vdW-DF2 predicts that hexagonal pentatitanium trisilicide has a spin moment of Ti of 0.00 μB.